According to r²SCAN, the tetragonal AgZn2GaS4(1 0 1) surface (No. 121) has a surface energy of 0.6 J/m².

According to r²SCAN, the (010) surface of Ca3YZr2N6 (C2/m) (15.1 Å film) has a density of states within about 0.2 eV of the Fermi level of 0.460 states/eV per atom.

According to HSE, interstitial H in Ba4Ta2O9 (P63/m) has a transition level above valence band (+1/-1) of 3.57 eV and a transition level below conduction band (+1/-1) of 2.02 eV.

At the r²SCAN level, orthorhombic Ho3Ir (No. 62) shows a shear modulus of 23.3 GPa, a Young's modulus of 62.5 GPa, a Poisson ratio of 0.34, a density of 11 g/cm³, a hydrostatic bulk modulus of 66.2 GPa and a universal anisotropy index of 1.0.

At the r²SCAN level, monoclinic BaPd3P2 (No. 12) shows a density of 7.33 g/cm³, an energy above competing phases of 46 meV/atom, a cohesive energy of 4.30 eV/atom and a states at Fermi level of 0.51 per eV per atom.

At the r2SCAN+rVV10 level, I41md NbP(101) on P63/mmc Ta2GaC(0001) shows a work of separation of 4.45 J/m², a shortest distance across of 2.38 Å and a contact potential of -0.54 eV.

According to GGA-PBEsol, tetragonal LaCoC (No. 131) has a net magnetic moment of 0.0 μB per atom.

According to GGA-PBEsol, monoclinic Ti2Pt3 (No. 12) has a lowest optical phonon at the zone centre (negative if imaginary) of 100.5 cm⁻¹.

At the r2SCAN+rVV10 level, a film of cubic Ni (100) on cubic NaCl (100) (remark: this method failed a lab check: work of separation) shows a work of separation of 0.52 J/m².

At the r²SCAN level, monoclinic KNaCdO2 (No. 15) shows a highest phonon frequency of 499 cm-1, a highest longitudinal phonon frequency at gamma of 499 cm-1, a mean phonon frequency of 218 cm-1, a Debye temperature of the mean phonon frequency of 419 K, a widest phonon gap of 21 cm-1 and a zero point energy of 40.6 meV/atom.

At the r2SCAN+rVV10 level, monoclinic C14H21BrO3 (No. 4) shows a calculated band gap of 4.5 eV.

According to PET-MAD-S 1.6 (machine-learned potential), monoclinic Te3SeO8 (No. 5) (under 8 GPa pressure) has a lowest optical phonon at the zone centre (negative if imaginary) of 75.83 cm⁻¹.

According to r²SCAN, Ca4P6N12S (I-43m) has a strongest Raman line of 589 cm-1, a strongest Raman line percent of area of 26, a strongest Raman line efficiency of 37 ×10⁻⁹ per cm per sr, a total Raman efficiency of 140 ×10⁻⁹ per cm per sr and a mean electronic permittivity of 3.78.

According to HSE, cubic Cs2B6H6 (No. 225) has a calculated band gap of 5.2 eV.

At the r²SCAN level, Ta4GaSi (P4/mcc) shows a plasma frequency of 3.38 eV, a rms Fermi velocity of 3.61 ×10⁵ m/s, a resistivity times mean free path of 16.6 ×10⁻¹⁶ Ω m², a lowest plasma frequency of 2.56 eV, a highest plasma frequency of 4.61 eV and a resistivity times mean free path along best axis of 9.85 ×10⁻¹⁶ Ω m².

According to PBEsol+DMFT, inverse Heusler Fe2CoSi (+1.5% biaxial strain parallel to (001)) has a largest lasting moment of a d shell in the paramagnet of 2.426 μB and a largest instantaneous moment of a d shell of 2.665 μB.